formula	symmetry	case	functional	remark	result
La4Ga2O9 cuspidine	-	-	DFT (r2SCAN)	-	static permittivity 16.0
orthorhombic BaMn2N3	Cmcm, #63	-	DFT (r2SCAN)	-	bulk modulus 56 GPa
ZrP2O7	Pnnm	-	r2SCAN shifted to the HSE06 gap	-	refractive index at long wavelengths 1.60; electronic permittivity 2.55; refractive index at 589 nm 1.61; birefringence at long wavelengths 0.021; birefringence at 589 nm 0.023; Abbe number 48
trigonal Sr3Au6Sn2Si	P-3m1, #164	-	DFT (r2SCAN)	-	states at Fermi level with spin-orbit coupling 0.36 per eV per atom
monoclinic Ir(HF2)F4	C2/m, #12	-	r2SCAN+rVV10	-	hole mass (at 3° from [101]) 30 m_e; hole mass (along b) 31 m_e
hexagonal InTaS2	P-6m2, #187	(0001) surface, terminated by half a plane of In, with S beneath	DFT (r2SCAN)	-	surface energy 0.29 J/m²
rhombohedral ordered Cd0.5Mg0.5S0.5Se0.5	R3m, #160	(0001) biaxial strain, ε = +1.5%	DFT-PBEsol	-	energy relative to the unstrained cell 3.207 meV/atom; mean in-plane stress, positive in tension 1.343 GPa
monoclinic MnNpSe4	P2/m, #10	-	hybrid DFT (HSE06)	HSE06 closes the semilocal gap, though in our runs on magnetic salts it nearly always widened so narrow a gap, so its electrons may have settled in another state	calculated gap of one spin 2.28 eV